{"compound": "tetragonal AlNa2Si", "space_group": "No. 129", "system": "compare: mixture", "method": "PBEsol against the same mixture", "formation energy with respect to competing phases (PBEsol) [meV/atom]": 21}